First-principles data

[HSE06] amorphous 96.9SiO2·3.1Al2O3 (remark: a learned potential made the glass): calculated bandgap with tail states = 6.253 eV